Formula  Space group  Method  Volume per atom [Å^3/atom]
AsO  P21/c  r²SCAN+rVV10  16
Hf2CoPt  Cmcm  r²SCAN  17
Al(OH)2At·2H2O  #15  r²SCAN+rVV10  12
ZrPb  #63  OFR2  24